Q: What does MACE-MPA-0 (machine-learned potential) give for Pd2Ga2Ge (P-3m1)?
A: The cell volume V is 84.75 Å³ and the number of atoms in the cell is 5.

Q: What does SevenNet-0 (machine-learned potential) give for Pd5PtSn2 (I4/mmm)?
A: The cell volume V is 265.5 Å³ and the number of formula units Z is 2.

Task: estimate the r2SCAN+U+rVV10 result for layered Li2MnO3 (C2/m).
Answer: volume of the unit cell (Z = 4) 195.4 Å³

Task: estimate the r2SCAN+rVV10 result for MgFeO2(OH)2 (P1).
Answer: unit cell volume (Z = 1) 64.24 Å³

Task: estimate the SevenNet-0 (machine-learned potential) result for CdSSe2 (C2/m, monoclinic).
Answer: volume of the conventional unit cell (8 atoms) 191.5 Å³ and volume per atom 23.93 Å³

Q: What does r2SCAN give for MgZn2-type Tc2Y?
A: The volume of the unit cell is 220.0 Å³ and the number of formula units Z is 4.

Task: estimate the MACE-MPA-0 (machine-learned potential) result for Cs4H4Se3SO16 (P1).
Answer: volume of the unit cell (Z = 1) 524.9 Å³ and volume per atom 18.75 Å³

Q: What does r2SCAN+D3(BJ) give for Hf4Te7S (P3m1, trigonal)?
A: The conventional cell volume is 360.7 Å³ and the number of formula units Z is 1.

Q: What does PBE+U give for V2TbCs3O8 (P2_1/m, monoclinic)?
A: The cell volume V is 562.2 Å³, the number of formula units Z is 2 and the volume per atom is 20.08 Å³.

Task: estimate the PBEsol result for CdCaSi2O6 (C2/c, monoclinic).
Answer: volume of the unit cell 486.2 Å³, number of atoms in the cell 40 and volume per atom 12.15 Å³

Task: estimate the LAK result for TaPb2ScO6 (Pmm2, orthorhombic).
Answer: volume of the unit cell 143.0 Å³, number of atoms in the cell 10 and volume per atom 14.30 Å³

Q: What does r2SCAN give for GeSiCSn (Pmm2)?
A: The cell volume (Z = 1) is 72.44 Å³.

Q: What does LDA give for Al2Ti (I4/mmm, tetragonal)?
A: The unit cell volume (Z = 2) is 91.85 Å³ and the volume per atom is 15.31 Å³.

Q: What does r2SCAN give for Co8NbAl2Ti (R3m, rhombohedral) (remark: doubtful)?
A: The cell volume V (hexagonal axes, 36 atoms) is 444.0 Å³.

Q: What does MEAM (force field) give for MnFe3 (Pm-3m)?
A: The conventional cell volume is 47.66 Å³, the number of formula units Z is 1 and the volume per atom is 11.91 Å³.

Q: What does r2SCAN give for Sc4KSbS4 (P6_3/mmc, hexagonal)?
A: The conventional cell volume (Z = 2) is 423.8 Å³.

Task: estimate the r2SCAN+SOC result for AlCuPt2 (Pmmm, orthorhombic).
Answer: volume of the conventional unit cell (4 atoms) 54.90 Å³

Task: estimate the r2SCAN result for Zn3RhCa2Ge4 (P-4m2, tetragonal).
Answer: cell volume (Z = 1) 186.7 Å³

Q: What does r2SCAN+SOC give for Ti5Sn (Cmmm)?
A: The volume of the conventional unit cell (Z = 2) is 213.5 Å³.

Task: estimate the r2SCAN result for Zr2Hf3N5 (C2/m, monoclinic).
Answer: unit cell volume 234.5 Å³, number of formula units Z 2 and volume per atom 11.73 Å³

Task: estimate the PBEsol result for M-yttrium orthotantalate (C2/c, monoclinic).
Answer: volume of the conventional unit cell 289.6 Å³, number of formula units Z 4 and volume per atom 12.07 Å³

Q: What does BLYP give for Cu (Fm-3m)?
A: The volume of the conventional unit cell (4 atoms) is 49.58 Å³.

Q: What does r2SCAN+rVV10 give for ZnRu3V2 (P4/mmm, tetragonal)?
A: The volume of the unit cell is 79.46 Å³ and the number of formula units Z is 1.

Task: estimate the HSE06 result for Ga2InN3 (Cmc2_1, orthorhombic).
Answer: volume of the conventional unit cell 301.7 Å³ and number of atoms in the cell 24